DFT results

r2SCAN+SOC predicts that FeCo2Pt (P4/mmm) has a net magnetic moment of 7.16 μB per formula unit.

DFT-r2SCAN gives tetragonal Sc₄YN₅ (No. 139) a net magnetic moment of 0.00 μB per formula unit.